First-principles data

- SrLaSi4N7 (P63mc, no. 186): r2SCAN number of 2p electrons per nitrogen atom in filled states 4.4, VBM-referenced center of mass of the occupied N 2p partial DOS -3.10 eV
- ScRu6Ga5 (Cmmm, no. 65): r2SCAN number of 3d electrons per scandium atom in filled states 1.8, normalized first moment of the occupied Sc 3d projected density of states about EF -2.25 eV, number of 4d electrons per ruthenium atom in filled states 7.5, normalized first moment of the occupied Ru 4d projected density of states about EF -2.04 eV, number of 4s electrons per gallium atom in filled states 1.0, normalized first moment of the occupied Ga 4s projected density of states about EF -7.26 eV
- CuInZrTeSe2 (Cmcm, no. 63): r²SCAN+rVV10 number of 3d electrons per copper atom in filled states 9.7, normalized first moment of the occupied Cu 3d projected density of states about EF -3.17 eV, number of 5s electrons per indium atom in filled states 1.8, normalized first moment of the occupied In 5s projected density of states about EF -3.93 eV, number of 5p electrons per indium atom in filled states 1.1, number of 4d electrons per zirconium atom in filled states 2.8
- sodium molybdate (Fddd, no. 70): r2SCAN number of 4d electrons per molybdenum atom in filled states 3.5, VBM-referenced center of mass of the occupied Mo 4d partial DOS -3.24 eV, number of 2p electrons per oxygen atom in filled states 4.9, VBM-referenced center of mass of the occupied O 2p partial DOS -1.49 eV
- Zr2ZnGe2 (C2/m): r2SCAN number of 4d electrons per zirconium atom in filled states 3.3, normalized first moment of the occupied Zr 4d projected density of states about EF -2.34 eV, number of 3d electrons per zinc atom in filled states 9.9, normalized first moment of the occupied Zn 3d projected density of states about EF -8.17 eV, number of 4s electrons per germanium atom in filled states 1.4, normalized first moment of the occupied Ge 4s projected density of states about EF -9.60 eV
- BaYMg4 (F-43m, no. 216): r2SCAN number of 5p electrons per barium atom in filled states 6.0, normalized first moment of the occupied Ba 5p projected density of states about EF -13.74 eV, number of 4d electrons per yttrium atom in filled states 2.4, normalized first moment of the occupied Y 4d projected density of states about EF -0.91 eV
- TlIr2F11 (Ibam): r2SCAN number of 6s electrons per thallium atom in filled states 1.9, VBM-referenced center of mass of the occupied Tl 6s partial DOS -2.26 eV, number of 6p electrons per thallium atom in filled states 0.3, VBM-referenced center of mass of the occupied Tl 6p partial DOS -4.82 eV, number of 5d electrons per iridium atom in filled states 6.1, VBM-referenced center of mass of the occupied Ir 5d partial DOS -4.85 eV
- MnPdAu2 (P4/mmm, no. 123): r2SCAN number of 3d electrons per manganese atom in filled states 5.5, normalized first moment of the occupied Mn 3d projected density of states about EF -3.40 eV, number of 4d electrons per palladium atom in filled states 9.5, normalized first moment of the occupied Pd 4d projected density of states about EF -2.40 eV, number of 5d electrons per gold atom in filled states 9.7, normalized first moment of the occupied Au 5d projected density of states about EF -4.73 eV
- barium zirconium borate (R-3, no. 148): r2SCAN number of 5p electrons per barium atom in filled states 5.9, VBM-referenced center of mass of the occupied Ba 5p partial DOS -10.54 eV, number of 4d electrons per zirconium atom in filled states 1.8, VBM-referenced center of mass of the occupied Zr 4d partial DOS -3.66 eV, number of 2p electrons per boron atom in filled states 1.0, VBM-referenced center of mass of the occupied B 2p partial DOS -4.31 eV
- Sc2ZrOs3Si3 (Amm2): r2SCAN number of 3d electrons per scandium atom in filled states 2.0, normalized first moment of the occupied Sc 3d projected density of states about EF -2.63 eV, number of 4d electrons per zirconium atom in filled states 3.1, normalized first moment of the occupied Zr 4d projected density of states about EF -3.06 eV, number of 5d electrons per osmium atom in filled states 7.1, normalized first moment of the occupied Os 5d projected density of states about EF -3.02 eV
- Sc2Zn15In2 (R-3m, no. 166): r2SCAN number of 5p electrons per indium atom in filled states 3.3, normalized first moment of the occupied In 5p projected density of states about EF -3.99 eV
- TiPt2Zn2 (Cmmm, no. 65): r2SCAN number of 3d electrons per titanium atom in filled states 2.9, normalized first moment of the occupied Ti 3d projected density of states about EF -2.23 eV, number of 5d electrons per platinum atom in filled states 9.1, normalized first moment of the occupied Pt 5d projected density of states about EF -3.85 eV, number of 3d electrons per zinc atom in filled states 10, normalized first moment of the occupied Zn 3d projected density of states about EF -7.84 eV